{"formula": "SrCa2Te3", "sg": "P-3m1", "xc": "GGA-PBEsol", "volume [Å³/atom]": 32.8}